Computed values

## Fe2TiO5 (space group P1)
r2SCAN+U results
shortest Ti–O bond length: 1.83 Å
shortest Fe–O bond length: 1.88 Å

## Y<sub>2</sub>MnHfO<sub>6</sub> (space group P2<sub>1</sub>/c)
r2SCAN+U results
shortest Hf–O bond length: 2.06 Å
shortest Mn–O bond length: 2.13 Å
shortest Y–O bond length: 2.22 Å

## Hf<sub>2</sub>NiGe<sub>2</sub> (space group C2/m)
r²SCAN results
shortest Ni–Ge bond length: 2.30 Å
shortest Hf–Ge bond length: 2.72 Å

## BaNpCl<sub>6</sub> (space group R-3)
r2SCAN+U results
shortest Np–Cl bond length: 2.62 Å
shortest Ba–Cl bond length: 3.10 Å